DFT results

Q: What does GGA-PBEsol give for monoclinic HfTi$_{3}$Ni$_{4}$Ga$_{2}$Bi$_{2}$ in C2?
A: The unit-cell volume is 403.5 Å³, the number of formula units Z is 2 and the volume per atom is 16.81 Å³.

Task: estimate the GGA-PBEsol result for tetragonal TiMoCN in P4/mmm.
Answer: unit-cell volume (Z = 1) 39.13 Å³

Task: estimate the GGA-PBEsol result for tetragonal BaSrCa$_{2}$Sb$_{2}$ in I4mm.
Answer: unit-cell volume 417.1 Å³ and number of formula units Z 2

Task: estimate the r2SCAN+D3(BJ) result for 1T-SiTe$_{2}$.
Answer: unit-cell volume 83.44 Å³ and number of atoms in the cell 3

Task: estimate the r2SCAN+rVV10 result for monoclinic Cs$_{3}$SnS$_{3}$ in C2/c.
Answer: unit-cell volume 1985 Å³ and number of atoms in the cell 56

Q: What does HSE give for orthorhombic ordered Cd$_{0.5}$Mg$_{0.5}$S in Cmc2$_{1}$?
A: The unit-cell volume is 359.2 Å³, the number of atoms in the cell is 16 and the volume per atom is 22.45 Å³.

Task: estimate the r²SCAN result for rhombohedral Mn$_{2}$SiO$_{4}$ in R-3.
Answer: unit-cell volume (hexagonal axes) 1690 Å³, number of atoms in the cell 126 and volume per atom 13.41 Å³

Q: What does GGA-PBEsol give for triclinic ordered In$_{0.6}$Al$_{0.4}$As$_{0.8}$Sb$_{0.1}$P$_{0.1}$ in P1?
A: The unit-cell volume (20 atoms) is 524.9 Å³.

Q: What does HSE give for hexagonal Zr$_{2}$N$_{2}$Se in P6$_{3}$/mmc?
A: The unit-cell volume is 151.3 Å³, the number of atoms in the cell is 10 and the volume per atom is 15.13 Å³.

Task: estimate the r2SCAN+rVV10 result for Pm2GeCl2 in R-3m.
Answer: unit-cell volume (hexagonal axes) 422.6 Å³, number of atoms in the cell 15 and volume per atom 28.17 Å³

Q: What does PET-MAD-S 1.6 (machine-learned potential) give for K2NiF4-type Rb$_{2}$MgF$_{4}$?
A: The unit-cell volume is 226.1 Å³ and the number of formula units Z is 2.

Task: estimate the r²SCAN result for orthorhombic CuMg$_{14}$ZnO$_{16}$ in Pmmm.
Answer: unit-cell volume (Z = 1) 298.6 Å³

Task: estimate the GGA-PBEsol result for monoclinic Hf$_{2}$ZrVO$_{8}$ in C2/m.
Answer: unit-cell volume (Z = 2) 244.4 Å³

Q: What does GGA-PBEsol give for orthorhombic Zr$_{2}$MnB$_{4}$ in Immm?
A: The unit-cell volume (Z = 2) is 150.0 Å³ and the volume per atom is 10.71 Å³.

Task: estimate the EAM (force field) result for WMo8 in I4/mmm.
Answer: unit-cell volume (18 atoms) 282.3 Å³

Task: estimate the r2SCAN+rVV10 result for tetragonal CsAgI$_{2}$ in I4/mcm.
Answer: unit-cell volume (16 atoms) 616.3 Å³ and volume per atom 38.52 Å³